First-principles data

Compound	Symmetry	Method	Result
Li2RhIn	F-43m	r²SCAN	volume of the conventional unit cell 245.8 Å³; number of atoms in the cell 16
CoCuBa2N2	P2/c	r²SCAN	conventional cell volume 1490 Å³; number of formula units Z 12